Calculations on orthorhombic MgZn₂Te₃ (Imm2, no. 44) with PBEsol yield a conventional cell volume of 356.0 Å³ and a number of formula units Z of 2. Calculations on trigonal B₁₇PN₁₈ (P3m1, no. 156) with HSE06+D3 yield a conventional cell volume (Z = 1) of 360.0 Å³. Calculations on tetragonal Tl₂AlGaSe₄ (I-42m, no. 121) with MS0 yield a conventional cell volume of 431.6 Å³ and a number of atoms in the cell of 16. Calculations on hexagonal La₃CuSiS₇ (P6₃, no. 173) with PBEsol yield a conventional cell volume (Z = 2) of 520.7 Å³ and a volume per atom of 21.69 Å³. With r²SCAN+rVV10, we obtain for rhombohedral CaIn₂P₂ (R-3m, no. 166) a conventional cell volume (hexagonal axes, Z = 3) of 368.1 Å³. Calculations on AuCu3-type ScGa₃ with BEEF-vdW yield a conventional cell volume (4 atoms) of 70.96 Å³ and a volume per atom of 17.74 Å³. With r²SCAN+U, we obtain for orthorhombic Ba₂VSi₂O₇Te (Pba2, no. 32) a conventional cell volume of 414.4 Å³ and a number of atoms in the cell of 26. With HSE06, we obtain for monoclinic Ti₄SiSn (C2/m, no. 12) a conventional cell volume of 199.2 Å³ and a number of formula units Z of 2. With PBEsol, we obtain for monoclinic Ag₂In₂TeS₃ (C2, no. 5) a conventional cell volume of 412.5 Å³ and a number of atoms in the cell of 16. With r2SCAN, we obtain for tetragonal LuTaO₄ (lutetium tantalate) (I4₁/a, no. 88) a conventional cell volume (24 atoms) of 284.4 Å³ and a volume per atom of 11.85 Å³. Calculations on monoclinic ZrMoI₂Br₄ (C2/m, no. 12) with r²SCAN+U yield a conventional cell volume (16 atoms) of 570.1 Å³. With r²SCAN+rVV10, we obtain for LiH5TeO6 (P1) a conventional cell volume (13 atoms) of 103.7 Å³. With PBE, we obtain for triclinic MnCr(BO₃)₂ (P-1, no. 2) a conventional cell volume (10 atoms) of 90.40 Å³. Calculations on hexagonal CrCoAs (P-62m, no. 189) with r2SCAN yield a conventional cell volume of 119.7 Å³ and a number of atoms in the cell of 9. With rev-vdW-DF2, we obtain for Ga2PCl (P-6m2) a conventional cell volume of 227.9 Å³ and a number of atoms in the cell of 8. Calculations on In4As3Sb (R3m) with PBEsol yield a conventional cell volume (hexagonal axes) of 714.1 Å³ and a number of formula units Z of 3. With r2SCAN, we obtain for rhombohedral Mg₆CdO₇ (R-3m, no. 166) a conventional cell volume (hexagonal axes) of 412.9 Å³, a number of formula units Z of 3 and a volume per atom of 9.830 Å³. With PBEsol, we obtain for AlB2-type WB2 (P6/mmm) a conventional cell volume of 26.02 Å³ and a number of atoms in the cell of 3. With PBEsol, we obtain for trigonal BaSrAg₂Zn₂ (P-3m1, no. 164) a conventional cell volume (6 atoms) of 156.7 Å³. Calculations on SnF4 (I-43m) with PET-OMAD-S+D3(BJ) (machine-learned potential) yield a conventional cell volume (Z = 2) of 131.9 Å³. Calculations on HfCo6Pd8 (P-3) with r2SCAN yield a conventional cell volume of 410.1 Å³ and a number of atoms in the cell of 30. With LDA, we obtain for trigonal PbAl₂GeO₆ (P-3m1, no. 164) a conventional cell volume of 111.6 Å³ and a number of formula units Z of 1. With PBEsol, we obtain for trigonal KAg₃CdC₆N₆ (P312, no. 149) a conventional cell volume (17 atoms) of 330.8 Å³ and a volume per atom of 19.46 Å³. With PBE, we obtain for hexagonal ScCo₃B₂ (P6/mmm, no. 191) a conventional cell volume (6 atoms) of 61.44 Å³. Calculations on rhombohedral NbWTi₂C₄ (R3m, no. 160) with PBEsol yield a conventional cell volume (hexagonal axes) of 246.2 Å³ and a number of atoms in the cell of 24. With PBEsol, we obtain for orthorhombic Rb₂O (dirubidium oxide) (Pnma, no. 62) a conventional cell volume of 281.9 Å³ and a number of formula units Z of 4. Calculations on orthorhombic CsAlTiO₄ (Imm2, no. 44) with r2SCAN yield a conventional cell volume (Z = 4) of 515.5 Å³. Calculations on rhombohedral Ti₄BiSb₃ (R3, no. 146) with HSE06 yield a conventional cell volume (hexagonal axes) of 472.9 Å³ and a number of formula units Z of 3. With r2SCAN, we obtain for tetragonal LaNi₂Ge₂ (I4/mmm, no. 139) a conventional cell volume of 173.2 Å³ and a number of atoms in the cell of 10. Calculations on orthorhombic RuIr₃O₈ (Immm, no. 71) with r2SCAN yield a conventional cell volume of 256.2 Å³, a number of formula units Z of 2 and a volume per atom of 10.68 Å³. With r2SCAN, we obtain for monoclinic SrLaMnTaO₆ (P2₁, no. 4) a conventional cell volume of 264.2 Å³ and a number of atoms in the cell of 20. With r2SCAN, we obtain for monoclinic Rh₃Sn₄ (C2/m, no. 12) a conventional cell volume (14 atoms) of 280.1 Å³.